In4Zn3MgLa2 in P-4m2 was studied in r2SCAN, where its shear modulus equals 36.9 GPa, its Young's modulus equals 92.7 GPa, its Poisson ratio equals 0.25, its density equals 6.73 g/cm³, its hydrostatic bulk modulus equals 63.0 GPa and its universal anisotropy index equals 0.29.
HfPdKF7 in Pnna was studied in r2SCAN, where its shear modulus equals 24.8 GPa, its Young's modulus equals 62.7 GPa, its Poisson ratio equals 0.26, its density equals 5.29 g/cm³, its hydrostatic bulk modulus equals 41.9 GPa and its universal anisotropy index equals 2.3.
Within r2SCAN+rVV10, NbZr2Te6 in C2/m is found to have a shear modulus of 15.0 GPa, a Young's modulus of 38.2 GPa, a Poisson ratio of 0.27, a density of 6.33 g/cm³, a hydrostatic bulk modulus of 26.1 GPa and a universal anisotropy index of 3.2.
Cu4Mg2Sr3 in C2/m was studied in r2SCAN, where its shear modulus equals 14.9 GPa, its Young's modulus equals 39.5 GPa, its Poisson ratio equals 0.32, its density equals 4.21 g/cm³, its hydrostatic bulk modulus equals 36.5 GPa and its universal anisotropy index equals 0.97.
NpSrLi2F8 in C2 was studied in r2SCAN, where its shear modulus equals 25.3 GPa, its Young's modulus equals 67.8 GPa, its Poisson ratio equals 0.34, its density equals 5.18 g/cm³, its hydrostatic bulk modulus equals 68.0 GPa and its universal anisotropy index equals 1.0.
Within r2SCAN, LaFeNi4 in P-6m2 is found to have a shear modulus of 61.6 GPa, a Young's modulus of 161 GPa, a Poisson ratio of 0.31, a density of 8.27 g/cm³, a hydrostatic bulk modulus of 137 GPa and a universal anisotropy index of 0.12.
Within r2SCAN+rVV10, C14H18CuMo4N10O13 in P-1 is found to have a shear modulus of 14.1 GPa, a Young's modulus of 36.8 GPa, a Poisson ratio of 0.31, a density of 2.70 g/cm³, a hydrostatic bulk modulus of 29.0 GPa and a universal anisotropy index of 1.8.
trigonal hafnium molybdate in P-31c was studied in r2SCAN+rVV10, where its shear modulus equals 19.4 GPa, its Young's modulus equals 49.2 GPa, its Poisson ratio equals 0.27, its density equals 4.96 g/cm³, its hydrostatic bulk modulus equals 27.5 GPa and its universal anisotropy index equals 1.7.
InPd2Hf2 in P4/mbm was studied in r2SCAN, where its shear modulus equals 58.3 GPa, its Young's modulus equals 154 GPa, its Poisson ratio equals 0.33, its density equals 12 g/cm³, its hydrostatic bulk modulus equals 147 GPa and its universal anisotropy index equals 0.15.
Within r2SCAN+D4, Ti4HfSe10 in P-3m1 is found to have a shear modulus of 23 GPa and a Young's modulus of 56 GPa.
Within r2SCAN, TaCo2K3N4 in P-1 is found to have a shear modulus of 17 GPa and a Young's modulus of 45 GPa.
Within r2SCAN, Ti3MgN in Pm-3m is found to have a shear modulus of 85.7 GPa, a Young's modulus of 216 GPa, a Poisson ratio of 0.26, a density of 4.14 g/cm³, a hydrostatic bulk modulus of 149 GPa and a universal anisotropy index of 0.02.
Within r2SCAN+rVV10, Y4AsTe3 in Cmmm is found to have a shear modulus of 38.2 GPa, a Young's modulus of 96.7 GPa, a Poisson ratio of 0.27, a density of 6.05 g/cm³, a hydrostatic bulk modulus of 68.9 GPa and a universal anisotropy index of 1.6.
Within r2SCAN, Co2HfB2 in I4/mmm is found to have a shear modulus of 181 GPa and a Young's modulus of 441 GPa.
CmSi2 in I41/amd was studied in r2SCAN, where its shear modulus equals 38.6 GPa, its Young's modulus equals 101 GPa, its Poisson ratio equals 0.31, its density equals 8.66 g/cm³, its hydrostatic bulk modulus equals 86.7 GPa and its universal anisotropy index equals 0.50.
UThC2 in R-3m was studied in r2SCAN, where its shear modulus equals 74 GPa and its Young's modulus equals 189 GPa.
La3Au8Ga3 in C2/m was studied in r2SCAN, where its shear modulus equals 30.1 GPa, its Young's modulus equals 81.8 GPa, its Poisson ratio equals 0.36, its density equals 12.3 g/cm³, its hydrostatic bulk modulus equals 96.0 GPa and its universal anisotropy index equals 0.32.
wurtz-kesterite copper zinc germanium sulfide was studied in r2SCAN+rVV10, where its shear modulus equals 37 GPa and its Young's modulus equals 97 GPa.
Within r2SCAN, AuMg3Ba4 in P4/mmm is found to have a shear modulus of 10.9 GPa, a Young's modulus of 27.7 GPa, a Poisson ratio of 0.27, a density of 4.37 g/cm³, a hydrostatic bulk modulus of 20.0 GPa and a universal anisotropy index of 0.62.
C8H6CdClN3O3S in P21 was studied in r2SCAN+rVV10, where its shear modulus equals 9.0 GPa, its Young's modulus equals 24.3 GPa, its Poisson ratio equals 0.35, its density equals 2.38 g/cm³, its hydrostatic bulk modulus equals 24.5 GPa and its universal anisotropy index equals 7.6.
Within r2SCAN, Ag4Mg5Sc in P4/mmm is found to have a shear modulus of 26.7 GPa, a Young's modulus of 70.4 GPa, a Poisson ratio of 0.32, a density of 5.19 g/cm³, a hydrostatic bulk modulus of 64.2 GPa and a universal anisotropy index of 4.2.
Within r2SCAN+rVV10, Ga2BaTe4 in Cccm is found to have a shear modulus of 15.4 GPa, a Young's modulus of 38.5 GPa, a Poisson ratio of 0.25, a density of 5.35 g/cm³, a hydrostatic bulk modulus of 25.1 GPa and a universal anisotropy index of 0.30.
Within r2SCAN, GaZn2RhCa in Imm2 is found to have a shear modulus of 23.4 GPa, a Young's modulus of 64.0 GPa, a Poisson ratio of 0.37, a density of 6.37 g/cm³, a hydrostatic bulk modulus of 77.4 GPa and a universal anisotropy index of 2.1.
FeMnTi2 in Fm-3m was studied in r2SCAN, where its shear modulus equals 46.5 GPa, its Young's modulus equals 110 GPa, its Poisson ratio equals 0.18, its density equals 6.09 g/cm³, its hydrostatic bulk modulus equals 57.0 GPa and its universal anisotropy index equals 0.06.